Computed values

crystal	symmetry	functional	result
trigonal Li3Co2GaO6	No. 164	r²SCAN+U	Co 3d orbital occupancy per atom 7.2; band center ε_3d − E_VBM of occupied Co states -1.98 eV; Ga 4s orbital occupancy per atom 0.5; band center ε_4s − E_VBM of occupied Ga states -6.15 eV; Ga 4p orbital occupancy per atom 0.7; band center ε_4p − E_VBM of occupied Ga states -4.20 eV
orthorhombic AgAuSn2Se4	No. 42	r²SCAN+rVV10	Sn 5p orbital occupancy per atom 2.0; Se 4p orbital occupancy per atom 4.5; mean energy of the filled selenium 4p states measured from the Fermi level -3.52 eV
monoclinic C4H2Ag2O4	No. 14	r²SCAN+rVV10	Ag 4d orbital occupancy per atom 9.8; band center ε_4d − E_VBM of occupied Ag states -2.32 eV; H 1s orbital occupancy per atom 0.6; band center ε_1s − E_VBM of occupied H states -6.41 eV; C 2p orbital occupancy per atom 2.2; band center ε_2p − E_VBM of occupied C states -5.89 eV
orthorhombic LaMnN2	No. 59	DFT-r2SCAN	La 5d orbital occupancy per atom 1.4; band center ε_5d − E_VBM of occupied La states -2.48 eV; La 4f orbital occupancy per atom 0.2; band center ε_4f − E_VBM of occupied La states -1.59 eV; Mn 3d orbital occupancy per atom 5.2; band center ε_3d − E_VBM of occupied Mn states -3.01 eV
PtN2	Pa-3	DFT-r2SCAN	Pt 5d orbital occupancy per atom 7.9; band center ε_5d − E_VBM of occupied Pt states -4.12 eV; N 2p orbital occupancy per atom 3.6; band center ε_2p − E_VBM of occupied N states -5.61 eV
CsTiP2O7	P21/c	r²SCAN+U	Cs 5p orbital occupancy per atom 6.0; band center ε_5p − E_VBM of occupied Cs states -8.22 eV; Ti 3d orbital occupancy per atom 2.0; band center ε_3d − E_VBM of occupied Ti states -3.26 eV; P 3p orbital occupancy per atom 1.0; band center ε_3p − E_VBM of occupied P states -7.36 eV
orthorhombic Hg·NH3	No. 39	r²SCAN+rVV10	Hg 5d orbital occupancy per atom 10; mean energy of the filled mercury 5d states measured from the Fermi level -7.00 eV; N 2p orbital occupancy per atom 4.4; mean energy of the filled nitrogen 2p states measured from the Fermi level -6.40 eV; H 1s orbital occupancy per atom 0.5; mean energy of the filled hydrogen 1s states measured from the Fermi level -8.25 eV
orthorhombic Ce3Ir2Cu2Si4	No. 71	DFT-r2SCAN	Ce 5d orbital occupancy per atom 2.4; mean energy of the filled cerium 5d states measured from the Fermi level -2.48 eV; Ce 4f orbital occupancy per atom 1.1; mean energy of the filled cerium 4f states measured from the Fermi level -0.43 eV; Ir 5d orbital occupancy per atom 8.0; mean energy of the filled iridium 5d states measured from the Fermi level -3.59 eV
C11H8Fe2O7S2	P-1	r²SCAN+rVV10	O 2p orbital occupancy per atom 4.4; band center ε_2p − E_VBM of occupied O states -5.73 eV; S 3p orbital occupancy per atom 4.2; band center ε_3p − E_VBM of occupied S states -2.54 eV
rhombohedral Ni3PdPt3	No. 148	DFT-r2SCAN	Ni 3d orbital occupancy per atom 8.7; mean energy of the filled nickel 3d states measured from the Fermi level -2.19 eV; Pd 4d orbital occupancy per atom 9.3; mean energy of the filled palladium 4d states measured from the Fermi level -3.15 eV; Pt 5d orbital occupancy per atom 9.0; mean energy of the filled platinum 5d states measured from the Fermi level -3.50 eV
tetragonal ScFe2Al4	No. 139	DFT-r2SCAN	Sc 3d orbital occupancy per atom 2.1; mean energy of the filled scandium 3d states measured from the Fermi level -1.96 eV; Fe 3d orbital occupancy per atom 6.8; mean energy of the filled iron 3d states measured from the Fermi level -2.51 eV; Al 3p orbital occupancy per atom 2.4; mean energy of the filled aluminum 3p states measured from the Fermi level -3.70 eV
orthorhombic TlGaSb2O8	No. 65	DFT-r2SCAN	O 2p orbital occupancy per atom 5.0; band center ε_2p − E_VBM of occupied O states -2.62 eV
VFePdPt	I-4m2	DFT-r2SCAN	V 3d orbital occupancy per atom 3.8; mean energy of the filled vanadium 3d states measured from the Fermi level -1.98 eV; Fe 3d orbital occupancy per atom 6.5; mean energy of the filled iron 3d states measured from the Fermi level -3.28 eV; Pd 4d orbital occupancy per atom 9.3; mean energy of the filled palladium 4d states measured from the Fermi level -3.70 eV
rhombohedral TiNb2Se4S2	No. 160	r²SCAN+rVV10	Ti 3d orbital occupancy per atom 2.6; mean energy of the filled titanium 3d states measured from the Fermi level -3.08 eV; Nb 4d orbital occupancy per atom 4.1; Se 4p orbital occupancy per atom 4.3; mean energy of the filled selenium 4p states measured from the Fermi level -2.93 eV; S 3p orbital occupancy per atom 4.5
monoclinic NpBr4	No. 13	r²SCAN+rVV10	Np 6d orbital occupancy per atom 2.2; Np 5f orbital occupancy per atom 3.9; band center ε_5f − E_VBM of occupied Np states -0.85 eV; Br 4p orbital occupancy per atom 5.2; band center ε_4p − E_VBM of occupied Br states -1.87 eV
SrCaRh2In4	Amm2	DFT-r2SCAN	Rh 4d orbital occupancy per atom 8.6; mean energy of the filled rhodium 4d states measured from the Fermi level -1.99 eV; In 5s orbital occupancy per atom 1.2; mean energy of the filled indium 5s states measured from the Fermi level -5.71 eV; In 5p orbital occupancy per atom 2.3; mean energy of the filled indium 5p states measured from the Fermi level -2.57 eV
orthorhombic Nb2Ni2Sn	No. 65	DFT-r2SCAN	Sn 5p orbital occupancy per atom 2.9; mean energy of the filled tin 5p states measured from the Fermi level -3.86 eV
triclinic C26H22N2O10S2	No. 2	r²SCAN+rVV10	C 2p orbital occupancy per atom 2.8; band center ε_2p − E_VBM of occupied C states -4.53 eV; H 1s orbital occupancy per atom 0.6; band center ε_1s − E_VBM of occupied H states -5.80 eV; O 2p orbital occupancy per atom 4.8; band center ε_2p − E_VBM of occupied O states -2.97 eV
monoclinic Am(CN2)Cl	No. 11	DFT-r2SCAN	Am 6d orbital occupancy per atom 1.3; band center ε_6d − E_VBM of occupied Am states -4.39 eV; Am 5f orbital occupancy per atom 6.3; band center ε_5f − E_VBM of occupied Am states -0.89 eV; C 2p orbital occupancy per atom 1.9; band center ε_2p − E_VBM of occupied C states -5.63 eV
tetragonal NaAg2US4	No. 119	DFT-r2SCAN	Ag 4d orbital occupancy per atom 9.8; mean energy of the filled silver 4d states measured from the Fermi level -3.90 eV; U 6d orbital occupancy per atom 2.6; U 5f orbital occupancy per atom 2.9; mean energy of the filled uranium 5f states measured from the Fermi level -1.63 eV; S 3p orbital occupancy per atom 4.7
Na3Fe2O6	C2	r²SCAN+U	Fe 3d orbital occupancy per atom 5.6; band center ε_3d − E_VBM of occupied Fe states -5.64 eV; O 2p orbital occupancy per atom 5.0; band center ε_2p − E_VBM of occupied O states -2.62 eV
trigonal ordered Ba0.5Sr0.5AuAs	No. 164	r²SCAN+rVV10	Ba 5p orbital occupancy per atom 6.0; mean energy of the filled barium 5p states measured from the Fermi level -14.10 eV; Au 5d orbital occupancy per atom 9.7; mean energy of the filled gold 5d states measured from the Fermi level -5.23 eV; As 4s orbital occupancy per atom 1.8; mean energy of the filled arsenic 4s states measured from the Fermi level -11.35 eV
trigonal BaYZn2Ge2	No. 164	DFT-r2SCAN	Ba 5p orbital occupancy per atom 6.0; mean energy of the filled barium 5p states measured from the Fermi level -13.96 eV; Y 4d orbital occupancy per atom 2.2; mean energy of the filled yttrium 4d states measured from the Fermi level -2.55 eV; Zn 3d orbital occupancy per atom 9.9; mean energy of the filled zinc 3d states measured from the Fermi level -7.74 eV
tetragonal LaAg2GaSn	No. 129	DFT-r2SCAN	Sn 5p orbital occupancy per atom 3.1; mean energy of the filled tin 5p states measured from the Fermi level -2.39 eV